{"compound": "WSiO4", "space_group": "No. 109", "method": "hybrid DFT (HSE06)", "cell volume V (Z = 4) [Å³]": 224.3, "volume per atom [Å³]": 9.347}